According to MS2, SrWPO2 (P4/mmm) (at 4 GPa) has a volume of 15.3 Å^3/atom.